Q: What does r2SCAN give for Ga2 Nd4 O9 in #14?
A: The shear modulus μ is 53.5 GPa, the Young's modulus (Y) is 140 GPa, the Poisson ratio (ν) is 0.31, the theoretical density is 6.10 g/cm³, the inverse volume compressibility is 124 GPa and the universal anisotropic index is 0.07.

Task: estimate the r2SCAN+U result for MgMnTeO6 in P312.
Answer: energy above hull (E_hull) 0.0 meV/atom, theoretical density 5.18 g/cm³ and ΔEf with SOC -1.870 eV/atom

Q: What does r2SCAN give for Cd2 P2 Ra1 in #164?
A: The min. optical phonon freq. at Γ (imag. as negative) is 67.11 cm-1.

Task: estimate the r2SCAN result for a neutral Sb vacancy in Al1 Nb5 Sb2 in #140 (Sb-rich) (remark: ends as Nb on Sb's site beside a vacancy of Nb).
Answer: E_f 3.24 eV

Q: What does r2SCAN+rVV10 give for Bi1 Mg1 Sb1 Sr2 in #36?
A: The root mean square displacement (RMSD) of Sr along the crystallographic a axis at 298 K is 0.111 Å, the r.m.s. amplitude of vibration of strontium parallel to the b axis at 298 K is 0.127 Å, the rms vibrational amplitude of strontium in the c direction at 298 K is 0.150 Å, the root mean square displacement (RMSD) of Mg along the crystallographic a axis at 298 K is 0.106 Å, the r.m.s. amplitude of vibration of magnesium parallel to the b axis at 298 K is 0.122 Å and the rms vibrational amplitude of magnesium in the c direction at 298 K is 0.134 Å.

Task: estimate the r2SCAN result for C7 Ge2 Zr8 in #166.
Answer: E_form -0.86 eV/atom

Task: estimate the r2SCAN result for Cu1 La1 Pd1 Y1 in #38.
Answer: plasma frequency 3.61 eV, RMS Fermi velocity 3.72 ×10⁵ m/s, ρλ 15.5 ×10⁻¹⁶ Ω m², minimum plasma frequency 2.93 eV, largest principal value of ωp 4.01 eV and ρλ product along the best axis 12.5 ×10⁻¹⁶ Ω m²

Task: estimate the r2SCAN+U shifted to the HSE06 gap result for Al2 Ce1 La1 O6 in #155.
Answer: zero-frequency electronic refractive index 1.99, ion-clamped dielectric constant 3.95, refractive index at a wavelength of 589 nm 2.02, birefringence in the long-wavelength limit 0.020, birefringence at 589 nm 0.021 and Abbe's number 50